First-principles data

AgGaCl₃Br in No. 1 | DFT-r2SCAN | lattice constant a 5.863 Å | lattice constant b 5.883 Å | lattice constant c 6.554 Å | density 3.354 g/cm³ | mean distance to the nearest neighbour 2.286 Å
K₄Na₂TeO₆ in No. 14, mobile electrons | HSE06 + SOC | Seebeck coefficient at 300 K (doping 1e+18 per cm³) -388 μV/K | Seebeck coefficient at 300 K (doping 1e+19 per cm³) -199 μV/K | Seebeck coefficient at 300 K (doping 1e+20 per cm³) -61 μV/K
C20H5F5 in P-1 | r²SCAN+rVV10 | nearest neighbours (C–H) 1.08 Å | nearest neighbours (C–C) 1.22 Å | nearest neighbours (C–F) 1.32 Å
IrPb in No. 194 | TM | energy of formation 0.32 eV/atom
Co₄Si in No. 2 | DFT-r2SCAN | magnetisation 1.35 T | spin polarisation at Fermi level -56 %
CaNi₅ in No. 191 | PBEsol+DMFT at 600 K with a fixed double counting, paramagnetic | paramagnet's gap by DMFT 0.0 eV | mass enhancement by DMFT 1.88 | electronic heat capacity coefficient γ by DMFT, per formula unit 42.5 mJ/(mol K²) | largest instantaneous local moment along one axis by DMFT 1.01 μB | paramagnet's largest lasting local moment along one axis by DMFT 0.28 μB
HfRh4In3 in I4/mmm | DFT-r2SCAN | energy of formation -0.71 eV/atom
BaPt₄CdB₂ in No. 121 | DFT-PBEsol | energy of formation -0.45 eV/atom
Hf(TeO3)2 in Pa-3 | r²SCAN+rVV10 | bulk modulus 34 GPa
Mg₂ScZrAu₂In₂ in No. 115 | DFT-r2SCAN | density of states within about 0.2 eV of the Fermi level 0.325 states/eV per atom
MgTaAu₆ in No. 123 | DFT-r2SCAN | bulk modulus 144 GPa
Ba2In3Bi2 in C2/m | r²SCAN+rVV10 | volume 35.0 Å³/atom
Ba2LuPaO6 in Fm-3m | DFT-r2SCAN | distance to the next valence band 0.00 eV
CsNaSeF₆ in No. 149 | DFT-r2SCAN | mean Bader charge (Cs) 0.95 e | mean Bader charge (Na) 0.91 e | mean Bader charge (Se) 2.33 e | mean Bader charge (F) -0.70 e
LaMnNiSi₂ in No. 119 | DFT-r2SCAN | plasma frequency 3.76 eV | rms Fermi velocity 5.16 ×10⁵ m/s | resistivity times mean free path 20.2 ×10⁻¹⁶ Ω m² | lowest plasma frequency 3.37 eV | highest plasma frequency 4.43 eV | resistivity times mean free path along best axis 15.5 ×10⁻¹⁶ Ω m²
MnPt2O6 in P-31m | r²SCAN + SOC | orbital moments (spins along [120], Mn) 0.044 μB
KVMoF6 in P312 | r²SCAN+U | calculated band gap 2.84 eV
Cu₂WO₄ in No. 2 | DFT-r2SCAN | elastic constant (C24) -14.4 GPa | elastic constant (C25) -15.0 GPa | elastic constant (C26) -13.0 GPa | elastic constant (C34) -12.4 GPa | elastic constant (C35) 1.3 GPa | elastic constant (C36) -5.2 GPa
6H-ZnS in P63mc, In on Zn's site, site 2b at 1/3 2/3 0.17 | r²SCAN with HSE06 band edges (remark: further charges may be stable) | unpaired electrons (charge +1) 0.00 | unpaired electrons (charge 0) 1
CaCu₂O₄ in No. 53, at a temperature of 600 K | DFT-r2SCAN | median speed (heat carriers along the best direction) 2.3 km/s | median lifetime (heat carriers along the best direction) 3.8 ps
YPtSi₂ in No. 71 | DFT-r2SCAN | states at Fermi level with spin-orbit coupling 0.22 per eV per atom | cohesive energy with spin-orbit coupling 5.68 eV/atom
LiMgAg₃(010) surface in No. 11 | DFT-r2SCAN | surface energy 0.85 J/m2
MnPt₅ in No. 123 | MACE-MPA-0 (machine-learned potential) (remark: not the ground state) | lowest optical phonon at the zone centre (negative if imaginary) 52.90 cm⁻¹
Zr₄SnC₂Te in No. 187 | DFT-r2SCAN | unscreened plasma energy of free electrons 4.02 eV | least unscreened plasma energy over polarisations 2.07 eV | lowest plasmon 18.24 eV | sunlight absorbed by an opaque piece 47 % | daylight through a 10 nm film 31 % | width of hyperbolic range 0.00 eV